Computed values

FePt₂Ag in P4/mmm, same cell size and shape as FePt₂Zn by DFT (PBEsol) → density of states within about 0.2 eV of the Fermi energy 0.660 states/eV per atom, mean Fermi speed 4.936 10⁵ m/s, spin polarization ratio near the Fermi energy -28.11 %, maximum spin magnetic moment on a single atom 2.865 Bohr magnetons, MCA energy (positive for easy-axis anisotropy) 0.895 meV per atom, MAE per unit volume (positive for easy-axis anisotropy) 10.45 MJ/m³
La₄Au₃Ag in Pmm2 by HSEsol+SOC → density of states within about 0.2 eV of the Fermi energy 0.542 states/eV per atom
TaCr₂ in Fd-3m by MN12-SX → density of states within about 0.2 eV of the Fermi energy 0.483 states/eV per atom
La₃Ta₂N₆ in I4/mmm, (101) facet, 11.9 Å thick film by HISS → density of states within about 0.2 eV of the Fermi energy 0.104 states/eV per atom
Sr2GaSi3 in Pmm2 by HISS+SOC → density of states within about 0.2 eV of the Fermi energy 0.328 states/eV per atom
V₂Ta in P-3m1, same cell size and shape as V₂W by SCAN → density of states within about 0.2 eV of the Fermi energy 1.457 states/eV per atom, mean Fermi speed 3.097 10⁵ m/s
full-Heusler VCo₂Si by HSE06 hybrid DFT → density of states within about 0.2 eV of the Fermi energy 0.294 states/eV per atom, spin polarization ratio near the Fermi energy 99.80 %, maximum spin magnetic moment on a single atom 1.379 Bohr magnetons
Sr2Pd3ZnGa4 in P-4m2, on the lattice of Sr2Au3ZnGa4 by MVS → density of states within about 0.2 eV of the Fermi energy 0.523 states/eV per atom
HfPt₂Au in P4/mmm, (110) facet, 7.3 Å thick film by r²SCAN+SOC → density of states within about 0.2 eV of the Fermi energy 0.406 states/eV per atom
Hf₅Fe in C2/m by OFR2 → density of states within about 0.2 eV of the Fermi energy 1.054 states/eV per atom
Mg₈Bi in I4/mmm, (100) facet, 19.4 Å thick film by r2SCAN meta-GGA (remark: doubtful) → density of states within about 0.2 eV of the Fermi energy 0.371 states/eV per atom
ordered Ba₀.₅Sr₀.₅AgGa in P-3m1 by r2SCAN meta-GGA → density of states within about 0.2 eV of the Fermi energy 0.858 states/eV per atom, direction-averaged ω_p 4.476 eV, bare in-plane plasma frequency ω_p,ab 5.080 eV, ⟨ρλ⟩ (orientational average) 14.76 10⁻¹⁶ Ω m², basal-plane ρλ 11.54 10⁻¹⁶ Ω m², bulk resistivity × MFP, c direction 33.42 10⁻¹⁶ Ω m²
RhIn₂ in Cmc2₁, -1.5% uniaxial strain parallel to [001] by r2SCAN meta-GGA → density of states within about 0.2 eV of the Fermi energy 0.417 states/eV per atom, strain energy E_s 0.952 meV per atom, uniaxial stress (+ tensile, − compressive) -0.894 GPa
Hf₂MoPb in P4/mmm by WC → density of states within about 0.2 eV of the Fermi energy 0.492 states/eV per atom, mean Fermi speed 4.448 10⁵ m/s
MnFe in Cmmm by DFT (PBEsol) (remark: doubtful) → density of states within about 0.2 eV of the Fermi energy 0.976 states/eV per atom, maximum spin magnetic moment on a single atom 1.421 Bohr magnetons
HfTaCN in P3m1 by r2SCAN meta-GGA → density of states within about 0.2 eV of the Fermi energy 0.431 states/eV per atom
L12 CrPt3 in Pm-3m by vdW-DF-cx → density of states within about 0.2 eV of the Fermi energy 1.193 states/eV per atom, mean Fermi speed 3.267 10⁵ m/s, spin polarization ratio near the Fermi energy 56.16 %, maximum spin magnetic moment on a single atom 2.622 Bohr magnetons [observed: ordered moment 2.22 μB (for Cr, 300 K, ordered alloy)]
W2SiGe in Cmmm by LDA (VWN) → density of states within about 0.2 eV of the Fermi energy 0.686 states/eV per atom, mean Fermi speed 6.436 10⁵ m/s
CoPd₅ in Cmmm by DFT-LDA → density of states within about 0.2 eV of the Fermi energy 1.524 states/eV per atom, spin polarization ratio near the Fermi energy -53.27 %, maximum spin magnetic moment on a single atom 2.074 Bohr magnetons
Ti₃Co₃GeSi₂ in P-6, +3% [0001] uniaxial strain, lateral dimensions fixed by DFT-LDA → density of states within about 0.2 eV of the Fermi energy 0.734 states/eV per atom
Ag₈Ni in I4/mmm by PBEsol+SOC → density of states within about 0.2 eV of the Fermi energy 0.338 states/eV per atom
Sc₄SnAsTe₂ in P2/m by r2SCAN meta-GGA → density of states within about 0.2 eV of the Fermi energy 0.351 states/eV per atom
TiPdAu in I4mm, -3% uniaxial strain along [110] by DFT (PBEsol) → density of states within about 0.2 eV of the Fermi energy 0.508 states/eV per atom, mean Fermi speed 3.710 10⁵ m/s, strain energy E_s 12.48 meV per atom, uniaxial stress (+ tensile, − compressive) -8.166 GPa
WOF3 in Cmcm, +2.4% biaxial strain in the (100) plane, other dimensions held by DFT-LDA → density of states within about 0.2 eV of the Fermi energy 0.875 states/eV per atom